DFT (r2SCAN) gives ZrNiPtAl in F-43m a convex hull distance ΔE_hull of 102 meV/atom, a cohesive energy of 5.74 eV per atom, a DOS(EF) of 0.66 per eV per atom, an unenhanced Sommerfeld coefficient γ of 6.20 mJ/(mol K²), a ρ of 9.94 g cm⁻³ and a ΔHf (incl. SOC) of -0.833 eV per atom.

DFT (r2SCAN) predicts that Mn₃Pt₁₂Sb in P4/mmm, No. 123 has a convex hull distance ΔE_hull of 24 meV/atom, a cohesive energy of 5.46 eV per atom, a DOS(EF) of 0.69 per eV per atom, an unenhanced Sommerfeld coefficient γ of 25.9 mJ/(mol K²), a ρ of 17.74 g cm⁻³ and a ΔHf (incl. SOC) of -0.407 eV per atom.

DFT (r2SCAN) predicts that Mn₂Rh₉Zn in P4/mmm, No. 123 has a convex hull distance ΔE_hull of 48 meV/atom, a cohesive energy of 4.93 eV per atom, a DOS(EF) of 1.04 per eV per atom, an unenhanced Sommerfeld coefficient γ of 29.3 mJ/(mol K²) and a ρ of 11.14 g cm⁻³.

DFT (r2SCAN) predicts that Ba8IrPd3 in C222 has a convex hull distance ΔE_hull of 15 meV/atom, a cohesive energy of 3.37 eV per atom, a DOS(EF) of 0.57 per eV per atom, an unenhanced Sommerfeld coefficient γ of 16.2 mJ/(mol K²), a ρ of 4.92 g cm⁻³ and a ΔHf (incl. SOC) of -0.376 eV per atom.

DFT (r2SCAN) predicts that pyrite-type osmium ditelluride (OsTe2) has a convex hull distance ΔE_hull of 15 meV/atom, a cohesive energy of 4.35 eV per atom, a DOS(EF) of 0.015 per eV per atom, an unenhanced Sommerfeld coefficient γ of 0.12 mJ/(mol K²), a ρ of 11.07 g cm⁻³ and a ΔHf (incl. SOC) of -0.108 eV per atom.

DFT (r2SCAN) predicts that BaLaZn₂ in P4/mmm, No. 123 has a convex hull distance ΔE_hull of 50 meV/atom, a cohesive energy of 2.48 eV per atom, a DOS(EF) of 0.61 per eV per atom, an unenhanced Sommerfeld coefficient γ of 5.80 mJ/(mol K²) and a ρ of 5.65 g cm⁻³.

DFT (r2SCAN) predicts that LuPbH in P6̄m2, No. 187 has a convex hull distance ΔE_hull of 0.0 meV/atom, a cohesive energy of 3.75 eV per atom, a DOS(EF) of 0.20 per eV per atom, an unenhanced Sommerfeld coefficient γ of 1.44 mJ/(mol K²), a ρ of 11.34 g cm⁻³ and a ΔHf (incl. SOC) of -0.607 eV per atom.

DFT (r2SCAN) gives Hf₃Ni₂Cu₃ in P6̄2m, No. 189 a convex hull distance ΔE_hull of 61 meV/atom, a cohesive energy of 5.28 eV per atom, a DOS(EF) of 0.57 per eV per atom, an unenhanced Sommerfeld coefficient γ of 10.72 mJ/(mol K²), a ρ of 11.41 g cm⁻³ and a ΔHf (incl. SOC) of -0.281 eV per atom.

DFT (r2SCAN) predicts that YCoSi₂ in Cmcm, No. 63 has a convex hull distance ΔE_hull of 0.0 meV/atom, a cohesive energy of 5.29 eV per atom, a DOS(EF) of 0.44 per eV per atom, an unenhanced Sommerfeld coefficient γ of 4.16 mJ/(mol K²) and a ρ of 5.26 g cm⁻³.

DFT (r2SCAN) gives La₂AlSn₂ in C2/m, No. 12 a convex hull distance ΔE_hull of 26 meV/atom, a cohesive energy of 4.35 eV per atom, a DOS(EF) of 0.28 per eV per atom, an unenhanced Sommerfeld coefficient γ of 3.35 mJ/(mol K²), a ρ of 6.11 g cm⁻³ and a ΔHf (incl. SOC) of -0.758 eV per atom.

DFT (r2SCAN) gives Ni₄Pt₂Ge in P1, No. 1 a convex hull distance ΔE_hull of 86 meV/atom, a cohesive energy of 4.96 eV per atom, a DOS(EF) of 0.94 per eV per atom, an unenhanced Sommerfeld coefficient γ of 15.61 mJ/(mol K²), a ρ of 13.21 g cm⁻³ and a ΔHf (incl. SOC) of -0.119 eV per atom.

DFT (r2SCAN) predicts that ScHf₅Ir₆ in Immm, No. 71 has a convex hull distance ΔE_hull of 72 meV/atom, a cohesive energy of 7.54 eV per atom, a DOS(EF) of 0.67 per eV per atom, an unenhanced Sommerfeld coefficient γ of 18.8 mJ/(mol K²), a ρ of 16.8 g cm⁻³ and a ΔHf (incl. SOC) of -0.993 eV per atom.

DFT (r2SCAN) predicts that Pd₈AuGe₂ in Immm, No. 71 has a convex hull distance ΔE_hull of 27 meV/atom, a cohesive energy of 4.32 eV per atom, a DOS(EF) of 0.40 per eV per atom, an unenhanced Sommerfeld coefficient γ of 10.4 mJ/(mol K²), a ρ of 11.71 g cm⁻³ and a ΔHf (incl. SOC) of -0.317 eV per atom.

DFT (r2SCAN) gives Nd₂Re₃Si₅ in P4/mnc, No. 128 (remark: 4f levels left out) a convex hull distance ΔE_hull of 0.0 meV/atom, a DOS(EF) of 0.36 per eV per atom, an unenhanced Sommerfeld coefficient γ of 8.5 mJ/(mol K²), a ρ of 9.49 g cm⁻³ and a ΔHf (incl. SOC) of -0.582 eV per atom.

DFT (r2SCAN) predicts that LaY₁₄Zr in P4/mmm, No. 123 has a convex hull distance ΔE_hull of 81 meV/atom, a cohesive energy of 4.13 eV per atom, a DOS(EF) of 1.04 per eV per atom, an unenhanced Sommerfeld coefficient γ of 39.2 mJ/(mol K²) and a ρ of 4.64 g cm⁻³.

r²SCAN+rVV10 predicts that Sr₆Sn₂NS in Fm3̄m, No. 225 has a convex hull distance ΔE_hull of 45 meV/atom, a cohesive energy of 3.76 eV per atom, a DOS(EF) of 0.60 per eV per atom, an unenhanced Sommerfeld coefficient γ of 14.1 mJ/(mol K²), a ρ of 4.26 g cm⁻³ and a ΔHf (incl. SOC) of -1.117 eV per atom.

DFT (r2SCAN) gives Cu₅Zn₄ in I4/mmm, No. 139 a convex hull distance ΔE_hull of 19 meV/atom, a cohesive energy of 2.90 eV per atom, a DOS(EF) of 0.26 per eV per atom, an unenhanced Sommerfeld coefficient γ of 5.58 mJ/(mol K²) and a ρ of 8.66 g cm⁻³.

DFT (r2SCAN) predicts that CePtZn in Pnma, No. 62 has a convex hull distance ΔE_hull of 0.0 meV/atom, a cohesive energy of 4.65 eV per atom, a DOS(EF) of 1.42 per eV per atom, an unenhanced Sommerfeld coefficient γ of 10.02 mJ/(mol K²), a ρ of 10.77 g cm⁻³ and a ΔHf (incl. SOC) of -0.928 eV per atom.

DFT (r2SCAN) predicts that Sc₃Mg₃Pd₂Au in P6̄2m, No. 189 has a convex hull distance ΔE_hull of 29 meV/atom, a cohesive energy of 3.81 eV per atom, a DOS(EF) of 0.83 per eV per atom, an unenhanced Sommerfeld coefficient γ of 17.55 mJ/(mol K²), a ρ of 5.84 g cm⁻³ and a ΔHf (incl. SOC) of -0.617 eV per atom.

DFT (r2SCAN) gives Co₃Ga₄ in R3̄m, No. 166 a convex hull distance ΔE_hull of 34 meV/atom, a cohesive energy of 3.81 eV per atom, a DOS(EF) of 0.62 per eV per atom, an unenhanced Sommerfeld coefficient γ of 10.29 mJ/(mol K²) and a ρ of 8.41 g cm⁻³.

DFT (r2SCAN) gives YNiZn in Pmma, No. 51 a convex hull distance ΔE_hull of 15 meV/atom, a cohesive energy of 3.83 eV per atom, a DOS(EF) of 0.62 per eV per atom, an unenhanced Sommerfeld coefficient γ of 4.41 mJ/(mol K²) and a ρ of 6.60 g cm⁻³.

DFT (r2SCAN) predicts that Fe₄Pd₄Pt in I4/mmm, No. 139 has a convex hull distance ΔE_hull of 65 meV/atom, a cohesive energy of 4.65 eV per atom, a DOS(EF) of 0.77 per eV per atom, an unenhanced Sommerfeld coefficient γ of 16.38 mJ/(mol K²), a ρ of 11.17 g cm⁻³ and a ΔHf (incl. SOC) of -0.122 eV per atom.

DFT (r2SCAN) gives Y₂Zn₃Ga₄Al in P4̄m2, No. 115 a convex hull distance ΔE_hull of 14 meV/atom, a cohesive energy of 3.26 eV per atom, a DOS(EF) of 0.26 per eV per atom, an unenhanced Sommerfeld coefficient γ of 6.1 mJ/(mol K²) and a ρ of 6.23 g cm⁻³.

DFT (r2SCAN) predicts that Sr2Mg4SnGe3 in P-4m2 has a convex hull distance ΔE_hull of 44 meV/atom, a cohesive energy of 3.02 eV per atom, a DOS(EF) of 0.18 per eV per atom, an unenhanced Sommerfeld coefficient γ of 4.2 mJ/(mol K²), a ρ of 4.14 g cm⁻³ and a ΔHf (incl. SOC) of -0.485 eV per atom.

DFT (r2SCAN) gives Sr₂In₂Ga in C2/m, No. 12 a convex hull distance ΔE_hull of 30 meV/atom, a cohesive energy of 2.81 eV per atom, a DOS(EF) of 0.34 per eV per atom, an unenhanced Sommerfeld coefficient γ of 4.00 mJ/(mol K²) and a ρ of 5.20 g cm⁻³.

DFT (r2SCAN) gives FePd₂ in Immm, No. 71 a convex hull distance ΔE_hull of 0.0 meV/atom, a cohesive energy of 4.45 eV per atom, a DOS(EF) of 0.48 per eV per atom, an unenhanced Sommerfeld coefficient γ of 3.36 mJ/(mol K²) and a ρ of 10.46 g cm⁻³.

DFT (r2SCAN) predicts that MgRhIr₂ in Imm2, No. 44 has a convex hull distance ΔE_hull of 0.0 meV/atom, a cohesive energy of 5.64 eV per atom, a DOS(EF) of 0.47 per eV per atom, an unenhanced Sommerfeld coefficient γ of 4.40 mJ/(mol K²), a ρ of 14.87 g cm⁻³ and a ΔHf (incl. SOC) of -0.288 eV per atom.

DFT (r2SCAN) gives Hf2ZrNiPd3As4 in Pm a convex hull distance ΔE_hull of 18 meV/atom, a cohesive energy of 5.11 eV per atom, a DOS(EF) of 0.09 per eV per atom, an unenhanced Sommerfeld coefficient γ of 2.3 mJ/(mol K²), a ρ of 9.67 g cm⁻³ and a ΔHf (incl. SOC) of -0.848 eV per atom.

DFT (r2SCAN) predicts that Hf₄Ni₁₅Sn in P4/mmm, No. 123 has a convex hull distance ΔE_hull of 15 meV/atom, a cohesive energy of 5.34 eV per atom, a DOS(EF) of 0.09 per eV per atom, an unenhanced Sommerfeld coefficient γ of 4.4 mJ/(mol K²), a ρ of 11.31 g cm⁻³ and a ΔHf (incl. SOC) of -0.418 eV per atom.

DFT (r2SCAN) gives Cu6Zn5Al in Cmmm a convex hull distance ΔE_hull of 14 meV/atom, a cohesive energy of 3.00 eV per atom, a DOS(EF) of 0.22 per eV per atom, an unenhanced Sommerfeld coefficient γ of 6.1 mJ/(mol K²) and a ρ of 8.14 g cm⁻³.

DFT (r2SCAN) predicts that Sr₂Mn₂Ni₁₅ in R3̄m, No. 166 has a convex hull distance ΔE_hull of 58 meV/atom, a cohesive energy of 4.24 eV per atom, a DOS(EF) of 0.94 per eV per atom, an unenhanced Sommerfeld coefficient γ of 42.0 mJ/(mol K²) and a ρ of 7.73 g cm⁻³.

DFT (r2SCAN) predicts that Mg₂Ir₂B in Immm, No. 71 has a convex hull distance ΔE_hull of 0.0 meV/atom, a cohesive energy of 5.34 eV per atom, a DOS(EF) of 0.22 per eV per atom, an unenhanced Sommerfeld coefficient γ of 2.55 mJ/(mol K²), a ρ of 10.2 g cm⁻³ and a ΔHf (incl. SOC) of -0.550 eV per atom.